Simulation summary

PET-OMat-S (machine-learned potential) gives tetragonal Cu$_{2}$MnSiS$_{4}$ [I$\bar{4}$2m, #121] a volume of the unit cell of 296.4 Å³ and a number of atoms in the cell of 16. PET-OMat-S (machine-learned potential) gives PbSn2C3 [P3m1] a conventional cell volume of 103.4 Å³ and a number of atoms in the cell of 6. vdW-DF2 gives tetragonal Pd$_{2}$Si [I4/mmm, #139] a unit cell volume (6 atoms) of 94.97 Å³ and a volume per atom of 15.83 Å³. PBE+D3(BJ) gives B1 CaSe a unit cell volume of 203.1 Å³ and a number of atoms in the cell of 8. r²SCANh gives monoclinic CuMnO$_{2}$ [C2/m, #12] a volume of the unit cell (8 atoms) of 91.44 Å³ and a volume per atom of 11.43 Å³. DFT-r2SCAN gives rhombohedral ScAl$_{3}$ [R$\bar{3}$m, #166] a unit cell volume (hexagonal axes) of 204.6 Å³ and a number of formula units Z of 3. DFT-r2SCAN predicts that Nb3Tc [P4/mmm] has a unit-cell volume (4 atoms) of 67.88 Å³. PET-MAD-S 1.6 (machine-learned potential) gives Sr4AsBr5 [C2/m] a unit cell volume of 728.5 Å³ and a number of atoms in the cell of 20. r²SCAN0 predicts that tetragonal LiBeF$_{3}$ [I4$_{1}$/a, #88] has a volume of the unit cell (160 atoms) of 1355 Å³. MACE-MPA-0 (machine-learned potential) gives orthorhombic Mo$_{3}$FeCo$_{2}$B$_{3}$ [Amm2, #38] a unit cell volume (Z = 2) of 183.1 Å³. PET-OMAD-S (machine-learned potential) predicts that monoclinic ScGe [P2$_{1}$/m, #11] has a unit-cell volume (Z = 2) of 74.19 Å³. DFT-PBE predicts that rhombohedral InAl$_{3}$Sb$_{4}$ [R3m, #160] has a conventional cell volume (hexagonal axes) of 761.1 Å³ and a number of atoms in the cell of 24. DFT-r2SCAN predicts that rhombohedral Hg$_{4}$Se$_{3}$Te [R3m, #160] has a cell volume (hexagonal axes) of 747.2 Å³ and a number of formula units Z of 3. DFT-PBEsol gives tetragonal MoPbO$_{4}$ [I4$_{1}$md, #109] a volume of the unit cell (Z = 4) of 339.5 Å³. MS2 predicts that orthorhombic La$_{3}$CuO$_{2}$S$_{3}$ [Pnma, #62] has a unit cell volume of 682.2 Å³ and a number of atoms in the cell of 36. DFT-r2SCAN gives tetragonal V$_{4}$RuIr$_{5}$ [P4/mmm, #123] a volume of the conventional unit cell of 136.8 Å³ and a number of formula units Z of 1.